{"formula": "AgAuZn6", "sg": "P-6m2", "xc": "DFT (r2SCAN)", "permittivity at 633 nm (ε1)": -4.9, "permittivity at 633 nm (ε2)": 28}
{"formula": "ScAu4Si2", "sg": "Cmmm", "xc": "DFT (r2SCAN)", "permittivity at 633 nm (ε1)": -3.8, "permittivity at 633 nm (ε2)": 18}
{"formula": "Mg4Ir7Ge6", "sg": "Im-3m", "xc": "DFT (r2SCAN)", "permittivity at 633 nm (ε1)": 14, "permittivity at 633 nm (ε2)": 15}
{"formula": "Y2TaPt3Si4", "sg": "P-4m2", "xc": "DFT (r2SCAN)", "permittivity at 633 nm (ε1)": 0.62, "permittivity at 633 nm (ε2)": 22}
{"formula": "BaCaAuZn", "sg": "Amm2", "xc": "DFT (r2SCAN)", "permittivity at 633 nm (ε1)": -6.6, "permittivity at 633 nm (ε2)": 9.9}
{"formula": "SmZnGa", "sg": "P63/mmc", "xc": "DFT (r2SCAN)", "permittivity at 633 nm (ε1)": -1.8, "permittivity at 633 nm (ε2)": 12}
{"formula": "Ca2Cu3AgSn4", "sg": "P-4m2", "xc": "DFT (r2SCAN)", "permittivity at 633 nm (ε1)": -7.7, "permittivity at 633 nm (ε2)": 8.5}
{"formula": "Sr2Rh5Zn5", "sg": "Pmmm", "xc": "DFT (r2SCAN)", "permittivity at 633 nm (ε1)": -9.4, "permittivity at 633 nm (ε2)": 18}
{"formula": "Sr2Pd3ZnAs4", "sg": "P-4m2", "xc": "DFT (r2SCAN)", "permittivity at 633 nm (ε1)": -2.9, "permittivity at 633 nm (ε2)": 7.5}
{"formula": "Zr5Si2Sb", "sg": "I4/mcm", "xc": "DFT (r2SCAN)", "permittivity at 633 nm (ε1)": 5.1, "permittivity at 633 nm (ε2)": 15}
{"formula": "Zr3NiIr2ZnIn2", "sg": "Amm2", "xc": "DFT (r2SCAN)", "permittivity at 633 nm (ε1)": 5.5, "permittivity at 633 nm (ε2)": 24}
{"formula": "Ca2Pd6SiB", "sg": "R-3m", "xc": "DFT (r2SCAN)", "permittivity at 633 nm (ε1)": 2.5, "permittivity at 633 nm (ε2)": 19}